DFT results

Q: What does r²SCANh give for K2CaZn2Te4 (C2/m)?
A: The volume of the conventional unit cell is 591.3 Å³, the number of atoms in the cell is 18 and the volume per atom is 32.85 Å³.

Q: What does r²SCAN+rVV10 give for Al2NP (R3m)?
A: The unit-cell volume (hexagonal axes, Z = 3) is 178.9 Å³ and the volume per atom is 14.91 Å³.

Q: What does r2SCAN give for AgAlS2 (P3m1)?
A: The unit cell volume (4 atoms) is 73.40 Å³.

Task: estimate the PBEsol result for MgAl5 (C2/m).
Answer: conventional cell volume (Z = 2) 204.9 Å³ and volume per atom 17.07 Å³

Q: What does PBEsol give for Y3PbC (Pm-3m)?
A: The unit cell volume is 114.5 Å³, the number of atoms in the cell is 5 and the volume per atom is 22.90 Å³.

Task: estimate the PBEsol result for Al3Ni2 (R-3m).
Answer: unit cell volume (hexagonal axes) 200.2 Å³ and number of atoms in the cell 15

Task: estimate the SevenNet-0 (machine-learned potential) result for BaCuSn3 (I4mm).
Answer: cell volume (Z = 2) 274.9 Å³

Task: estimate the PBE result for Mg2Pr (I4_1/amd).
Answer: cell volume V (Z = 4) 332.8 Å³

Q: What does r2SCAN give for B2NAs (Pmn21)?
A: The unit cell volume (8 atoms) is 76.58 Å³ and the volume per atom is 9.572 Å³.

Q: What does PET-MAD-S 1.6 (machine-learned potential) give for Sn2Si9Ge (Fmm2)?
A: The volume of the conventional unit cell is 1141 Å³ and the number of formula units Z is 4.

Q: What does r²SCAN+U give for brannerite-type CoV2O6?
A: The unit-cell volume is 201.1 Å³, the number of atoms in the cell is 18 and the volume per atom is 11.17 Å³.

Q: What does r2SCAN give for TaW2Ti2 (I4/mmm)?
A: The conventional cell volume is 166.5 Å³ and the number of formula units Z is 2.